Q: What does r2SCAN+rVV10 give for monoclinic HfZrSeS5 [Pm] (at 600 K)?
A: The frequency ω at which the normalized cumulative κL of 100 nm grains reaches 50% is 62 cm⁻¹ and the frequency ω at which the normalized cumulative κL of 100 nm grains reaches 90% is 149 cm⁻¹.

Q: What does r²SCAN give for Ca2CrN3 [P-1] (at 600 K)?
A: The frequency ω at which the normalized cumulative κL of 100 nm grains reaches 50% is 99 cm⁻¹ and the frequency ω at which the normalized cumulative κL of 100 nm grains reaches 90% is 335 cm⁻¹.

Task: estimate the r2SCAN+U result for monoclinic YCo3O6 [C2/m] (at 300 K).
Answer: frequency ω at which the normalized cumulative κL of 100 nm grains reaches 50% 195 cm⁻¹ and frequency ω at which the normalized cumulative κL of 100 nm grains reaches 90% 353 cm⁻¹

Task: estimate the r2SCAN+rVV10 result for monoclinic PdSiSe3 [C2/m] (at 600 K).
Answer: frequency ω at which the normalized cumulative κL of 100 nm grains reaches 50% 61 cm⁻¹ and frequency ω at which the normalized cumulative κL of 100 nm grains reaches 90% 132 cm⁻¹

Task: estimate the r2SCAN+rVV10 result for rhombohedral Cs3Lu2Cl9 [R-3c] (at 300 K).
Answer: frequency ω at which the normalized cumulative κL of 100 nm grains reaches 50% 25 cm⁻¹ and frequency ω at which the normalized cumulative κL of 100 nm grains reaches 90% 84 cm⁻¹

Task: estimate the r²SCAN result for Ba2Pd(PO4)2 [C2/m] (at 600 K).
Answer: frequency ω at which the normalized cumulative κL of 100 nm grains reaches 50% 53 cm⁻¹ and frequency ω at which the normalized cumulative κL of 100 nm grains reaches 90% 314 cm⁻¹

Task: estimate the r2SCAN+rVV10 result for tetragonal Ba4In2Te2Se5 [P4/mbm] (at 300 K).
Answer: frequency ω at which the normalized cumulative κL of 100 nm grains reaches 50% 34 cm⁻¹ and frequency ω at which the normalized cumulative κL of 100 nm grains reaches 90% 81 cm⁻¹

Task: estimate the r²SCAN result for LaYbS3 [Pnma] (at 300 K).
Answer: frequency ω at which the normalized cumulative κL of 100 nm grains reaches 50% 49 cm⁻¹ and frequency ω at which the normalized cumulative κL of 100 nm grains reaches 90% 126 cm⁻¹

Task: estimate the r²SCAN result for Ba3In(BO3)3 [R-3] (at 600 K).
Answer: frequency ω at which the normalized cumulative κL of 100 nm grains reaches 50% 47 cm⁻¹ and frequency ω at which the normalized cumulative κL of 100 nm grains reaches 90% 126 cm⁻¹

Task: estimate the r²SCAN result for ullmannite-type IrSbS (at 300 K).
Answer: frequency ω at which the normalized cumulative κL of 100 nm grains reaches 50% 81 cm⁻¹ and frequency ω at which the normalized cumulative κL of 100 nm grains reaches 90% 125 cm⁻¹

Q: What does r2SCAN+rVV10 give for monoclinic Sr4SeS3 [C2/m] (at 600 K)?
A: The frequency ω at which the normalized cumulative κL of 100 nm grains reaches 50% is 71 cm⁻¹ and the frequency ω at which the normalized cumulative κL of 100 nm grains reaches 90% is 130 cm⁻¹.

Task: estimate the r2SCAN+U result for monoclinic V2OF4 [C2/c] (at 300 K).
Answer: frequency ω at which the normalized cumulative κL of 100 nm grains reaches 50% 87 cm⁻¹ and frequency ω at which the normalized cumulative κL of 100 nm grains reaches 90% 259 cm⁻¹